With optPBE-vdW, we obtain for AgAlTe2 (P-4m2) a unit cell volume (Z = 1) of 127.2 Å³.
With r²SCAN, we obtain for Ti$_3$Ta$_2$Ni$_2$B$_{11}$ (Imm2, no. 44) a unit cell volume of 324.7 Å³, a number of formula units Z of 2 and a volume per atom of 9.020 Å³.
Calculations on K2In (P6/mmm) with AM05 yield a unit cell volume (3 atoms) of 119.7 Å³ and a volume per atom of 39.89 Å³.
Calculations on Cs$_6$Pt$_7$Ge$_7$ (P-6, no. 174) with vdW-DF3-opt2 yield a unit cell volume of 612.4 Å³ and a number of atoms in the cell of 20.